GaReGe (I4mm) by r2SCAN shifted to the HSE06 gap → refractive index at long wavelengths 4.55, electronic permittivity 20.7, refractive index at 589 nm 5.08, birefringence at long wavelengths 0.254, birefringence at 589 nm 0.981, onset of direct absorption at 1 per μm 0.92 eV
CdSiP2 (I-42d) by Boltzmann equation in r2SCAN+rVV10 → share of the lattice thermal conductivity that is tunnelling between modes at 300 K by the Boltzmann equation in r2SCAN 0.74 %, ratio of the best direction's lattice thermal conductivity to the worst's at 300 K by the Boltzmann equation in r2SCAN 1.09, lattice thermal conductivity in its worst direction at 300 K by the Boltzmann equation in r2SCAN 12.09 W/(m K), mean width of the phonons, as a share of their frequency, at 300 K by the Boltzmann equation in r2SCAN 0.82 %, mean lattice thermal conductivity at 300 K by the Boltzmann equation in r2SCAN 12.83 W/(m K); vs measured: thermal conductivity = 13.6 W/(m K) (chalcopyrite, single crystal)